Simulation summary

r2SCAN's bands fitted to HSE06's (with spin-orbit coupling) predicts that LiSi$_{2}$N$_{3}$ in Cmc2$_{1}$, #36 has an energy gap E$_{g}$ of the band structure used, at the HSE06+SOC level of 6.51 eV. r2SCAN's bands fitted to HSE06's (with spin-orbit coupling) predicts that NaSb$_{5}$Te$_{8}$ in P2/m, #10 (temperature: 600, bands: hse06, carriers: holes, doping: 19) has an energy gap E$_{g}$ of the band structure used, at the HSE06+SOC level of 0.34 eV. r2SCAN's bands fitted to HSE06's (with spin-orbit coupling) gives CaCu$_{2}$S$_{2}$ in P$\bar{3}$m1, #164 an energy gap E$_{g}$ of the band structure used, at the HSE06+SOC level of 2.47 eV. r2SCAN's bands fitted to HSE06's (with spin-orbit coupling) predicts that beta-AgGaO$_{2}$ has an energy gap E$_{g}$ of the band structure used, at the HSE06+SOC level of 1.78 eV. r2SCAN's bands fitted to HSE06's (with spin-orbit coupling) gives ZnInAsSe in R3m, #160 an energy gap E$_{g}$ of the band structure used, at the HSE06+SOC level of 0.85 eV. r2SCAN's bands fitted to HSE06's (with spin-orbit coupling) predicts that GaSe$_{3}$ in P$\bar{1}$, #2 (temperature: 900, bands: hse06, carriers: holes, doping: 19) has an energy gap E$_{g}$ of the band structure used, at the HSE06+SOC level of 2.35 eV. r2SCAN's bands fitted to HSE06's (with spin-orbit coupling) gives MgCdSeS in P3m1, #156 an energy gap E$_{g}$ of the band structure used, at the HSE06+SOC level of 2.26 eV. r2SCAN's bands fitted to HSE06's (with spin-orbit coupling) predicts that K$_{2}$SnSe$_{3}$ in P$\bar{1}$, #2 has an energy gap E$_{g}$ of the band structure used, at the HSE06+SOC level of 2.55 eV. r2SCAN's bands fitted to HSE06's (with spin-orbit coupling) gives GaGe$_{2}$AsTe$_{6}$ in R3, #146 (temperature: 600, bands: hse06, carriers: holes, doping: 19) an energy gap E$_{g}$ of the band structure used, at the HSE06+SOC level of 0.67 eV.